Calculated properties

DFT (r2SCAN) run on Cd₃Pd₄Mn (P2₁/m) finished: unit-cell volume (Z = 2) = 262.9 Å³